With HSE06 + spin-orbit coupling, we obtain for n-type carriers in BiMgSrF in P4/nmm a Seebeck coefficient at 900 K (doping 1e+18 per cm³) of -439 μV/K, a Seebeck coefficient at 900 K (doping 1e+19 per cm³) of -354 μV/K, a Seebeck coefficient at 900 K (doping 1e+20 per cm³) of -195 μV/K and a Seebeck coefficient at 900 K (doping 1e+21 per cm³) of -92 μV/K. With r2SCAN + spin-orbit coupling, we obtain for holes in RbCd4As3 in R-3m (remark: The undoped crystal's own electrons and holes change the coefficient by 10 μV/K or more up to 10¹⁹ per cm³ at 300 K, up to 10²⁰ at 600 K and up to 10²⁰ at 900 K, and the second set's often at heavier doping and lower temperature too. Those values, of which some even have their sign reversed, hang on the gap, and on giving electrons and holes the same relaxation time. r2SCAN usually makes a gap too narrow) a Seebeck coefficient at 900 K (doping 1e+18 per cm³) of -68 μV/K, a Seebeck coefficient at 900 K (doping 1e+19 per cm³) of -57 μV/K and a Seebeck coefficient at 900 K (doping 1e+20 per cm³) of 70 μV/K. With HSE06 + spin-orbit coupling, we obtain for n-type carriers in α-dizirconium oxide phosphate a Seebeck coefficient at 900 K (doping 1e+18 per cm³) of -741 μV/K, a Seebeck coefficient at 900 K (doping 1e+19 per cm³) of -543 μV/K, a Seebeck coefficient at 900 K (doping 1e+20 per cm³) of -345 μV/K and a Seebeck coefficient at 900 K (doping 1e+21 per cm³) of -152 μV/K. Calculations on p-type conduction in SnCdNa2S4 in I-4 with HSE06 + spin-orbit coupling yield a Seebeck coefficient at 900 K (doping 1e+18 per cm³) of 704 μV/K, a Seebeck coefficient at 900 K (doping 1e+19 per cm³) of 506 μV/K, a Seebeck coefficient at 900 K (doping 1e+20 per cm³) of 314 μV/K and a Seebeck coefficient at 900 K (doping 1e+21 per cm³) of 148 μV/K. Calculations on p-type conduction in CuNa2P in Cmcm with r2SCAN + spin-orbit coupling (remark: The undoped crystal's own electrons and holes change the coefficient by 10 μV/K or more up to 10¹⁹ per cm³ at 900 K, and the second set's often at heavier doping and lower temperature too. Those values hang on the gap, and on giving electrons and holes the same relaxation time. r2SCAN usually makes a gap too narrow. HSE06 gives these bands a gap of 1.31 eV) yield a Seebeck coefficient at 900 K (doping 1e+18 per cm³) of 142 μV/K, a Seebeck coefficient at 900 K (doping 1e+19 per cm³) of 516 μV/K, a Seebeck coefficient at 900 K (doping 1e+20 per cm³) of 335 μV/K and a Seebeck coefficient at 900 K (doping 1e+21 per cm³) of 148 μV/K. With r2SCAN + spin-orbit coupling, we obtain for n-type carriers in RhNa3H6 in Pnma a Seebeck coefficient at 900 K (doping 1e+18 per cm³) of -652 μV/K, a Seebeck coefficient at 900 K (doping 1e+19 per cm³) of -454 μV/K, a Seebeck coefficient at 900 K (doping 1e+20 per cm³) of -261 μV/K and a Seebeck coefficient at 900 K (doping 1e+21 per cm³) of -94 μV/K. With HSE06 + spin-orbit coupling, we obtain for electrons in KLa2NbO6 in C2/m a Seebeck coefficient at 900 K (doping 1e+18 per cm³) of -729 μV/K, a Seebeck coefficient at 900 K (doping 1e+19 per cm³) of -530 μV/K, a Seebeck coefficient at 900 K (doping 1e+20 per cm³) of -332 μV/K and a Seebeck coefficient at 900 K (doping 1e+21 per cm³) of -137 μV/K. With r2SCAN + spin-orbit coupling, we obtain for p-type conduction in SnPbTe2 in R3m (remark: The undoped crystal's own electrons and holes change the coefficient by 10 μV/K or more up to 10¹⁹ per cm³ at 300 K, up to 10²⁰ at 600 K and up to 10²⁰ at 900 K, and the second set's often at heavier doping and lower temperature too. Those values, of which some even have their sign reversed, hang on the gap, and on giving electrons and holes the same relaxation time. r2SCAN usually makes a gap too narrow. HSE06 gives these bands a gap of 0.16 eV) a Seebeck coefficient at 900 K (doping 1e+18 per cm³) of -45 μV/K, a Seebeck coefficient at 900 K (doping 1e+19 per cm³) of -31 μV/K, a Seebeck coefficient at 900 K (doping 1e+20 per cm³) of 86 μV/K and a Seebeck coefficient at 900 K (doping 1e+21 per cm³) of 79 μV/K.